crystal; theory; remark; result
KNbO3–SrSnO3 heterointerface, pseudomorphic on SrSnO3(001); a dielectric-dependent hybrid with spin–orbit coupling; -; "valence-band offset (KNbO3 minus SrSnO3) 0.734 eV; theoretical band gap of KNbO3 2.796 eV; theoretical band gap of SrSnO3 4.281 eV"
LaAlO3–BiAl0.5Sc0.5O3 heterointerface, pseudomorphic on LaAlO3(001); a dielectric-dependent hybrid with spin–orbit coupling; -; "valence-band offset (LaAlO3 minus BiAl0.5Sc0.5O3) -1.210 eV; theoretical band gap of LaAlO3 5.680 eV; theoretical band gap of BiAl0.5Sc0.5O3 3.278 eV"
In0.25Al0.75As0.375P0.625–AlGaAs (50% Al) heterointerface, pseudomorphic on In0.5625Al0.4375P(001); HSE06 with spin–orbit coupling; -; "valence-band offset (In0.25Al0.75As0.375P0.625 minus Al0.5Ga0.5As) -0.360 eV; theoretical band gap of In0.25Al0.75As0.375P0.625 1.907 eV; theoretical band gap of Al0.5Ga0.5As 1.890 eV"
PbSn0.5Ti0.5O3–KTaO3 heterointerface, pseudomorphic on SrTiO3(001); a dielectric-dependent hybrid with spin–orbit coupling; -; "valence-band offset (PbSn0.5Ti0.5O3 minus KTaO3) 1.024 eV; theoretical band gap of PbSn0.5Ti0.5O3 3.077 eV; theoretical band gap of KTaO3 3.854 eV"
InP/GaP0.3125Sb0.6875 on InP(110); HSE06 with spin–orbit coupling; -; "valence-band offset (InP minus GaP0.3125Sb0.6875) -0.911 eV; theoretical band gap of InP 1.384 eV; theoretical band gap of GaP0.3125Sb0.6875 0.833 eV"
InAlP (50% In)–In0.1875Ga0.8125As0.875P0.125 heterointerface, pseudomorphic on In0.1875Al0.8125As(001); HSE06 with spin–orbit coupling; -; "valence-band offset (In0.5Al0.5P minus In0.1875Ga0.8125As0.875P0.125) -0.689 eV; theoretical band gap of In0.5Al0.5P 2.063 eV; theoretical band gap of In0.1875Ga0.8125As0.875P0.125 1.051 eV"
GaN–AlGaN (43.75% Al) heterointerface, pseudomorphic on GaN(10−10); HSE06 with spin–orbit coupling; this method failed a lab check: barrier for holes; valence-band offset (GaN minus Al0.4375Ga0.5625N) 0.264 eV
PbTiO3–K0.5Ag0.5NbO3 heterointerface, pseudomorphic on K0.5Ag0.5NbO3(001); a dielectric-dependent hybrid with spin–orbit coupling; -; "valence-band offset (PbTiO3 minus K0.5Ag0.5NbO3) 0.759 eV; theoretical band gap of PbTiO3 2.422 eV; theoretical band gap of K0.5Ag0.5NbO3 2.731 eV"
SrTiO3–K0.5Na0.5Nb0.5Sb0.5O3 heterointerface, pseudomorphic on SrTiO3(001); a dielectric-dependent hybrid with spin–orbit coupling; -; "valence-band offset (SrTiO3 minus K0.5Na0.5Nb0.5Sb0.5O3) 0.763 eV; theoretical band gap of SrTiO3 3.447 eV; theoretical band gap of K0.5Na0.5Nb0.5Sb0.5O3 4.912 eV"
AlAsP (18.75% P)–ZnMgS (12.5% Zn) heterointerface, pseudomorphic on ZnS0.125Se0.875(110); HSE06 with spin–orbit coupling; -; "valence-band offset (AlAs0.8125P0.1875 minus Zn0.125Mg0.875S) 2.089 eV; theoretical band gap of AlAs0.8125P0.1875 1.968 eV; theoretical band gap of Zn0.125Mg0.875S 4.295 eV"
AgNbO3–SrSnO3 heterointerface, pseudomorphic on Ba0.5Pb0.5TiO3(001); a dielectric-dependent hybrid with spin–orbit coupling; -; "valence-band offset (AgNbO3 minus SrSnO3) 1.37 eV; theoretical band gap of AgNbO3 2.27 eV; theoretical band gap of SrSnO3 4.49 eV"
KTaO3/SrTiO3 on Ba0.5Ca0.5TiO3(001); a dielectric-dependent hybrid with spin–orbit coupling; -; "valence-band offset (KTaO3 minus SrTiO3) -0.517 eV; theoretical band gap of KTaO3 3.85 eV; theoretical band gap of SrTiO3 3.45 eV"
β-(Al0.125Ga0.875)2O3–β-Al0.25In0.25Ga1.5O3 heterointerface, pseudomorphic on β-Al0.25In0.25Ga1.5O3(−201); a dielectric-dependent hybrid with spin–orbit coupling; this method failed a lab check: barrier for holes; valence-band offset (β-(Al0.125Ga0.875)2O3 minus β-Al0.25In0.25Ga1.5O3) -0.097 eV
InGaN (12.5% In)–In0.125Al0.25Ga0.625N heterointerface, pseudomorphic on GaN(0001); HSE06 with spin–orbit coupling; this method failed a lab check: barrier for holes; valence-band offset (In0.125Ga0.875N minus In0.125Al0.25Ga0.625N) 0.196 eV
NaTaO3–K0.5Ag0.5NbO3 heterointerface, pseudomorphic on K0.5Ag0.5NbO3(001); a dielectric-dependent hybrid with spin–orbit coupling; -; "valence-band offset (NaTaO3 minus K0.5Ag0.5NbO3) -0.481 eV; theoretical band gap of NaTaO3 4.155 eV; theoretical band gap of K0.5Ag0.5NbO3 2.731 eV"
AlAs–InAlP (43.75% In) heterointerface, pseudomorphic on GaAs(001); HSE06 with spin–orbit coupling; -; "valence-band offset (AlAs minus In0.4375Al0.5625P) 0.263 eV; theoretical band gap of AlAs 1.971 eV; theoretical band gap of In0.4375Al0.5625P 2.177 eV"
β-AlIn0.25Ga0.75O3/β-Al0.75Ga1.25O3 on β-Al0.75Ga1.25O3(001); a dielectric-dependent hybrid with spin–orbit coupling; this method failed a lab check: barrier for holes; valence-band offset (β-AlIn0.25Ga0.75O3 minus β-Al0.75Ga1.25O3) -0.053 eV
K0.5Na0.5NbO3–K0.5Ag0.5NbO3 heterointerface, pseudomorphic on K0.5Ag0.5NbO3(001); a dielectric-dependent hybrid with spin–orbit coupling; -; "valence-band offset (K0.5Na0.5NbO3 minus K0.5Ag0.5NbO3) -0.230 eV; theoretical band gap of K0.5Na0.5NbO3 3.007 eV; theoretical band gap of K0.5Ag0.5NbO3 2.731 eV"